Simulation summary

DFT (r2SCAN) gives orthorhombic LaCuGe₂ (space group Cmcm) a formation energy per atom of -0.68 eV per atom.
TM predicts that Sc2HfAu2 (space group P-3m1) has a formation energy per atom of -0.31 eV per atom.
DFT (r2SCAN) gives tetragonal PuPdSi₃ (space group I4mm) a formation energy per atom of -0.59 eV per atom.
r²SCAN+rVV10 predicts that trigonal tin(II) sulfide (space group P3m1) has a formation energy per atom of -0.41 eV per atom. Experiment gives SnS (Pnma) a formation enthalpy of -24 kcal/mol (298 K).
DFT (r2SCAN) gives monoclinic HfZrIr₂Sb₂ (space group Pm) a formation energy per atom of -1.08 eV per atom.
r²SCAN+U gives monoclinic Ra₂SrMoO₆ (space group C2/m) a formation energy per atom of -2.79 eV per atom.
DFT (r2SCAN) gives W3Ta2MoAl2 (space group Pm) a formation energy per atom of -0.18 eV per atom.
hybrid DFT (HSE06) predicts that tetragonal GaAl₃P₂Sb₂ (space group P4̄m2) (remark: doubtful: it includes the strain energy of another functional's geometry) has a formation energy per atom of -0.43 eV per atom.
DFT (r2SCAN) gives monoclinic Ca₃La₂Ge₄ (space group P2₁/c) a formation energy per atom of -0.90 eV per atom.
r²SCAN+rVV10 predicts that rhombohedral LiAg₂AsBr₆ (space group R3) has a formation energy per atom of -0.68 eV per atom.
MACE-MPA-0 (machine-learned potential) gives monoclinic Co₃IrGe₄ (space group C2/m) a formation energy per atom of -0.21 eV per atom.
DFT (r2SCAN) predicts that trigonal Y₂TeO₆ (space group P321) has a formation energy per atom of -2.78 eV per atom.